DFT results

Compound, Space group, Method, Result
C16H24O6, P-1, r2SCAN+rVV10, conventional cell volume (Z = 1) 373.5 Å³
barium tin sulfide BaSnS3, R-3c, MACE-MPA-0 (machine-learned potential), "unit cell volume (hexagonal axes, 30 atoms) 775.8 Å³; volume per atom 25.86 Å³"
SnIn2STe2, P3m1, GGA-PBEsol, cell volume (Z = 1) 163.9 Å³
intermetallic ZrAu4, I4/m, PET-OMAD-S (machine-learned potential), unit cell volume (10 atoms) 174.9 Å³; volume per atom 17.49 Å³
niobium carbide Nb31C32, Pm-3m, GGA-PBEsol, unit cell volume 701.2 Å³; number of atoms in the cell 63
D019 SnFe3, P6_3/mmc, r2SCAN+rVV10, conventional cell volume (8 atoms) 111.8 Å³
intermetallic LaLi2, P6/mmm, rSCAN, unit cell volume 81.63 Å³; number of atoms in the cell 3
CsZrI2F5, P2/m, r2SCAN+rVV10, unit cell volume 238.6 Å³; number of atoms in the cell 9
Ni4GeSi, Pmn2_1, MACE-MPA-0 (machine-learned potential), unit cell volume (12 atoms) 137.3 Å³
MgTaNbO6, P-421m, PET-OMAD-S (machine-learned potential), conventional cell volume 205.0 Å³; number of formula units Z 2
K2PdS2O8, P-1, r²SCAN, volume of the conventional unit cell (Z = 1) 216.4 Å³
cobalt gallium germanide Co3Ga2Ge, Cmmm, GGA-PBEsol, cell volume V (12 atoms) 139.1 Å³; volume per atom 11.59 Å³
trigonal Se, P3221, PBE+D3(BJ), unit cell volume (3 atoms) 73.30 Å³; volume per atom 24.43 Å³
NaSbTe2, R-3m, GGA-PBEsol, cell volume (hexagonal axes) 371.2 Å³; number of atoms in the cell 12
RbInS2, R-3m, r²SCAN, "unit cell volume (hexagonal axes, 12 atoms) 305.0 Å³"
tungsten molybdenum germanide WMoGe4, C2/m, r2SCAN+SOC, cell volume V 180.6 Å³; number of atoms in the cell 12; volume per atom 15.05 Å³